{"formula": "BaZrGe3O9", "sg": "P-6c2", "case": "neutral missing oxygen atom (v_O)", "xc": "r2SCAN meta-GGA", "change of the net moment by a vacancy [μB]": 0.00}
{"formula": "Ir2Zn2Al", "sg": "I4/mmm", "case": "neutral missing zinc atom (v_Zn)", "xc": "r2SCAN meta-GGA", "change of the net moment by a vacancy [μB]": 0.00}
{"formula": "LiNbO3-type ZnSnO3", "sg": "R3c", "case": "neutral missing oxygen atom (v_O)", "xc": "HSE06 hybrid DFT", "change of the net moment by a vacancy [μB]": 0.00}
{"formula": "Pt2Sn3", "sg": "P63/mmc", "case": "neutral Sn vacancy", "xc": "r2SCAN meta-GGA", "change of the net moment by a vacancy [μB]": 0.00}
{"formula": "Zr2InN", "sg": "R-3m", "case": "neutral missing nitrogen atom (v_N)", "xc": "r2SCAN meta-GGA", "change of the net moment by a vacancy [μB]": 0.00}
{"formula": "Sr3Nb6Cl2F18", "sg": "P-3m1", "case": "neutral missing niobium atom (v_Nb)", "xc": "r2SCAN meta-GGA", "change of the net moment by a vacancy [μB]": 1}
{"formula": "Nd3Ni6Ga2", "sg": "Im-3m", "case": "neutral missing nickel atom (v_Ni)", "xc": "r2SCAN meta-GGA", "remark": "4f moments left out", "change of the net moment by a vacancy [μB]": 0.00}